Calculated properties

* NTi: G0W0 from r2SCAN G0W0 electron lifetime at 2 eV 2.7 fs, electron inelastic mean free path λ at 2 eV in the G0W0 approximation 0.67 nm, electron inelastic mean free path λ at 5 eV in the G0W0 approximation 0.4 nm, τh at 2 eV (G₀W₀) 5.1 fs, hole IMFP at 2 eV (G0W0) 4.1 nm